Calculated properties

* orthorhombic Gd1 Na1 O6 Ti2 (Pmn2₁): r2SCAN unit-cell volume (Z = 2) 222.4 Å³
* rhombohedral Mo1 S3 Se1 Ti1 (R3m): rVV10 volume of the conventional unit cell (hexagonal axes) 353.1 Å³, number of atoms in the cell 18
* Hg3Zn2S2Te3 (Imm2): PET-OMat-S (machine-learned potential) unit-cell volume 591.3 Å³, number of formula units Z 2
* Zn2Si2P3As (C2): PET-OMAD-S (machine-learned potential) cell volume V (16 atoms) 309.2 Å³, volume per atom 19.32 Å³
* cubic Pt7 W1 (Fm3̄m): EAM (force field) cell volume 491.2 Å³, number of formula units Z 4
* tetragonal Ca2 Lu3 N5 Zn2 (I4/mmm): r2SCAN unit cell volume (24 atoms) 339.8 Å³, volume per atom 14.16 Å³
* orthorhombic Al1 Co2 Mo2 (Immm): HSE06 unit cell volume 130.9 Å³, number of formula units Z 2
* tetragonal Ba1 Li4 Pt2 (I4/mmm): mBEEF unit cell volume 237.5 Å³, number of atoms in the cell 14
* tetragonal Cu4 S4 Ti1 (I4̄2m): LDA unit-cell volume (Z = 2) 294.7 Å³
* trigonal ordered ZnSe₀.₅Te₀.₅ (P3m1): Stillinger-Weber (force field) volume of the unit cell 102.5 Å³, number of atoms in the cell 4
* HfNb2MoB4 (C2/m): PBEsol unit cell volume 192.5 Å³, number of formula units Z 2
* tetragonal Au1 F4 Sc1 (P4/mmm): PBEsol conventional cell volume (Z = 1) 76.88 Å³
* orthorhombic ordered Cs₀.₅Rb₁.₅S (Pmc2₁): r²SCAN+rVV10 cell volume (12 atoms) 422.9 Å³
* monoclinic F1 I1 La5 Si2 (C2/c): r2SCAN unit-cell volume (Z = 4) 1037 Å³
* tetragonal Ca1 Cd2 Mg2 (P4/mbm): r2SCAN conventional cell volume (10 atoms) 244.3 Å³
* tetragonal Mg1 Rh2 W1 (P4/mmm): PBEsol volume of the conventional unit cell 58.47 Å³, number of formula units Z 1
* monoclinic ordered HfV₃Si₀.₅Ge₁.₅ (C2): MACE-MPA-0 (machine-learned potential) conventional cell volume 368.7 Å³, number of atoms in the cell 24
* zinc-blende CdSe (F-43m): PW91 unit cell volume 233.9 Å³, number of atoms in the cell 8
* orthorhombic Na1 Ni1 O2 (Pmmn): r2SCAN volume of the unit cell 77.89 Å³, number of formula units Z 2
* orthorhombic Ge1 Mg1 N1 P1 (I2₁2₁2₁): PBEsol unit cell volume 256.4 Å³, number of atoms in the cell 16, volume per atom 16.02 Å³
* hexagonal Cr5 Mn3 Nb2 Zr2 (P6₃/mmc): PBE unit cell volume (24 atoms) 344.2 Å³, volume per atom 14.34 Å³
* orthorhombic Nb2 O4 Sr1 (Pbcm): r²SCAN+rVV10 unit cell volume 372.1 Å³, number of atoms in the cell 28
* tetragonal Cs1 Na1 Te1 (P4/nmm): r2SCAN conventional cell volume (Z = 2) 244.3 Å³
* PtS-type PtO: r2SCAN unit cell volume 51.52 Å³, number of formula units Z 2